Simulation summary

We ran r2SCAN on a (10-11) slab of TiTaC2 in R-3m, no. 166 (outermost layer half a layer of Ti, subsurface C) and found that its surface energy is 3.17 J/m².
When a (100) slab of KAu(IO3)4 in C2, no. 5 (outermost layer half a layer of O, subsurface half a layer of O and I) is calculated with r2SCAN, the surface energy is 0.36 J/m².
When a (10-14) slab of Ba3Sr3In2Ir2O12 in R32, no. 155 is calculated with r2SCAN, the surface energy is 1.26 J/m².
When the (010) surface of BaClF5 in P21/m is calculated with r2SCAN, the surface energy is 0.26 J/m².
We ran r2SCAN+rVV10 on the (211) surface of Ag2HgSnTe4 in I-42m and found that its surface energy is 0.40 J/m².
When a (100) slab of Al31Si in Pm-3m, no. 221 is calculated with r2SCAN, the surface energy is 1.04 J/m².
We ran r2SCAN+rVV10 on a (10-12) slab of SrCd2As2 in P-3m1, no. 164 (outermost layer half a layer of Sr, subsurface Cd) and found that its surface energy is 0.81 J/m².
When a (31-1) slab of Al17P18H3 in Cm, no. 8 is calculated with r2SCAN, the surface energy is 0.85 J/m².
We ran r2SCAN+U on the (2-1-112) surface of SrMn(SeO4)2 in R-3 (ending in 2 O (out of SrMn(SeO4)2) over SrMnSe2O6 (out of SrMn(SeO4)2) and SrMn(SeO4)2) and found that its surface energy is 0.42 J/m².
We ran r2SCAN on the (150) surface of CdZnSiAs2S in Cmc21 and found that its surface energy is 0.46 J/m².
We ran r2SCAN+rVV10 on the (010) surface of AcTe3 in Cmcm and found that its surface energy is 0.17 J/m².
When a (101) slab of InAsTe3 in P21/m, no. 11 is calculated with r2SCAN, the surface energy is 0.03 J/m².
When a (0001) slab of carbon in P63/mmc, no. 194 (outermost layer C, subsurface C and C) is calculated with r2SCAN+rVV10, the surface energy is 0.18 J/m². When C (graphite, P63/mmc) is measured, the surface energy is 0.11 J/m² ((0001) face, basal plane, approximate).
When a (10-11) slab of V5Al2C3 in R-3m, no. 166 is calculated with r2SCAN, the surface energy is 2.49 J/m².
When a (11-20) slab of Cd4S3Te in R3m, no. 160 (slab thickness = 6.3 Å) is calculated with r2SCAN, the surface energy is 0.38 J/m².
When a (100) slab of Fe7Sn8 in P2/m, no. 10 (outermost layer half a layer of Fe, subsurface Sn) is calculated with r2SCAN, the surface energy is 0.89 J/m².
We ran r2SCAN on a (2-1-13) slab of Hf2Te3 in R-3, no. 148 and found that its surface energy is 0.58 J/m².
When a (102) slab of Cr3Mn2 in I4/mmm, no. 139 is calculated with r2SCAN+rVV10, the surface energy is 2.24 J/m².
We ran r2SCAN+rVV10 on a (201) slab of LuMg2O2(BO3) in Pbam, no. 55 (remark: may be polar) and found that its surface energy is 1.39 J/m².
When the (10-10) surface of CaPt3Ga2 in P6/mmm (ending in half a plane of CaPt over Ga) is calculated with r2SCAN, the surface energy is 1.59 J/m².
We ran PET-OMat-S (machine-learned potential) on a (100) slab of calcium triphosphide in C2/m, no. 12 (slab thickness = 7.9 Å) and found that its surface energy is 0.92 J/m².
We ran r2SCAN on a (100) slab of perovskite calcium hafnium sulfide (outermost layer 2 S, subsurface Ca) and found that its surface energy is 0.73 J/m².
We ran r2SCAN on a (510) slab of CdZn2S3 in C2221, no. 20 and found that its surface energy is 0.61 J/m².
We ran r2SCAN on a (321) slab of Sm3Au3Bi4 in I-43d, no. 220 (remark: may be polar) and found that its surface energy is 0.87 J/m².